Simulation summary

According to r²SCAN+rVV10, Ta3N [C2/m] (partner: MgO(001), face: (1 0 0)) has a work of adhesion to MgO(001) by r2SCAN+rVV10 of 2.05 J/m² and a wetting ratio with MgO(001) by r2SCAN+rVV10 of 0.28.